First-principles data

Calculations on monoclinic SrYAgTe₃ (P2₁/m) with r2SCAN+rVV10 yield a formation energy of -1.43 eV per atom.